PET-OMat-S (machine-learned potential) run on BiTiF6 in R-3, -0.75% uniaxial strain along [0001] (remark: doubtful: it relaxed to a cell whose proportions differ from the given one's by over 8%) finished: elastic strain energy = 0.123 meV/atom, σ (uniaxial, tension positive) = -0.240 GPa
r2SCAN run on chalcopyrite beryllium silicon nitride, +1.5% (100) biaxial strain finished: elastic strain energy = 4.796 meV/atom, mean in-plane normal stress in the tension-positive convention = 6.298 GPa
PET-OMat-S (machine-learned potential) run on Ti3Mo5 in No. 123, -1.2% (110) biaxial strain finished: elastic strain energy = 2.626 meV/atom, mean in-plane normal stress in the tension-positive convention = -2.219 GPa
PBEsol run on SrAuO2 in No. 12, uniaxial strain ε = -0.5% along [010] finished: elastic strain energy = 0.225 meV/atom, σ (uniaxial, tension positive) = -0.743 GPa